{"compound": "Mg3Pt4Sn", "space_group": "I4/mmm, no. 139", "method": "r²SCAN", "absorption of a small sphere in water (400 to 700 nm) [μm²/μm³]": 18, "absorption of a small sphere in water (700 to 1350 nm) [μm²/μm³]": 5.2}